CoPtZnAl (F-43m)
functional: DFT (r2SCAN)
free-carrier plasma energy without interband screening: 4.30 eV
lowest plasmon energy ħω_pl: 19.66 eV
localised surface plasmon Q factor (−ε_1/ε_2) for 633 nm light: 0.46
solar absorptance α_s (opaque): 38 %
fraction of daylight transmitted by a 10-nm-thick film: 23 %
⟨ε_2^inter⟩ (800–2500 nm): 35

Ag4Y3Ge4 (Immm)
functional: DFT (r2SCAN)
free-carrier plasma energy without interband screening: 2.98 eV
lowest of the three principal unscreened plasma energies: 2.18 eV
lowest plasmon energy ħω_pl: 14.34 eV
solar absorptance α_s (opaque): 51 %
fraction of daylight transmitted by a 10-nm-thick film: 24 %
hyperbolic window width: 0.00 eV

IrPt2Sn4 (R-3m)
functional: DFT (r2SCAN)
free-carrier plasma energy without interband screening: 5.84 eV
lowest of the three principal unscreened plasma energies: 4.10 eV
lowest plasmon energy ħω_pl: 15.10 eV
localised surface plasmon Q factor (−ε_1/ε_2) for 633 nm light: 0.03
solar absorptance α_s (opaque): 41 %
fraction of daylight transmitted by a 10-nm-thick film: 29 %

BePtSi (Pnma)
functional: DFT (r2SCAN)
free-carrier plasma energy without interband screening: 2.94 eV
lowest of the three principal unscreened plasma energies: 2.33 eV
lowest plasmon energy ħω_pl: 20.78 eV
solar absorptance α_s (opaque): 52 %
fraction of daylight transmitted by a 10-nm-thick film: 22 %
hyperbolic window width: 0.03 eV

PtNi3Se8 (R-3m)
functional: r2SCAN+rVV10
free-carrier plasma energy without interband screening: 2.57 eV
lowest plasmon energy ħω_pl: 20.55 eV
solar absorptance α_s (opaque): 51 %
fraction of daylight transmitted by a 10-nm-thick film: 25 %
hyperbolic window width: 0.00 eV
⟨ε_2^inter⟩ (800–2500 nm): 19

In3Ir2Zr2Y (Amm2)
functional: DFT (r2SCAN)
free-carrier plasma energy without interband screening: 3.53 eV
lowest of the three principal unscreened plasma energies: 2.64 eV
lowest plasmon energy ħω_pl: 14.28 eV
solar absorptance α_s (opaque): 41 %
fraction of daylight transmitted by a 10-nm-thick film: 21 %
hyperbolic window width: 0.00 eV

Al2Pt2MgSc (P-3m1)
functional: DFT (r2SCAN)
free-carrier plasma energy without interband screening: 5.90 eV
lowest of the three principal unscreened plasma energies: 5.80 eV
lowest plasmon energy ħω_pl: 15.07 eV
localised surface plasmon Q factor (−ε_1/ε_2) for 633 nm light: 0.38
solar absorptance α_s (opaque): 36 %
fraction of daylight transmitted by a 10-nm-thick film: 34 %

Ga7Ag2Ca3 (R-3m)
functional: DFT (r2SCAN)
free-carrier plasma energy without interband screening: 5.55 eV
lowest of the three principal unscreened plasma energies: 4.26 eV
lowest plasmon energy ħω_pl: 12.72 eV
localised surface plasmon Q factor (−ε_1/ε_2) for 633 nm light: 0.56
solar absorptance α_s (opaque): 30 %
fraction of daylight transmitted by a 10-nm-thick film: 23 %

TiMo2Al (F-43m)
functional: DFT (r2SCAN)
free-carrier plasma energy without interband screening: 3.71 eV
lowest plasmon energy ħω_pl: 18.45 eV
solar absorptance α_s (opaque): 40 %
fraction of daylight transmitted by a 10-nm-thick film: 17 %
⟨ε_2^inter⟩ (800–2500 nm): 40

CrNbB4 (P6/mmm)
functional: DFT (r2SCAN)
free-carrier plasma energy without interband screening: 3.85 eV
lowest of the three principal unscreened plasma energies: 3.51 eV
localised surface plasmon Q factor (−ε_1/ε_2) for 633 nm light: 0.31
solar absorptance α_s (opaque): 40 %
fraction of daylight transmitted by a 10-nm-thick film: 24 %
⟨ε_2^inter⟩ (800–2500 nm): 48

La2Rh3Si (R-3m)
functional: DFT (r2SCAN)
free-carrier plasma energy without interband screening: 4.47 eV
lowest of the three principal unscreened plasma energies: 4.00 eV
lowest plasmon energy ħω_pl: 13.20 eV
solar absorptance α_s (opaque): 43 %
fraction of daylight transmitted by a 10-nm-thick film: 23 %
hyperbolic window width: 0.00 eV

Co2HfSc (P4/mmm)
functional: DFT (r2SCAN)
free-carrier plasma energy without interband screening: 4.94 eV
lowest of the three principal unscreened plasma energies: 4.89 eV
lowest plasmon energy ħω_pl: 14.40 eV
solar absorptance α_s (opaque): 51 %
fraction of daylight transmitted by a 10-nm-thick film: 27 %
hyperbolic window width: 0.00 eV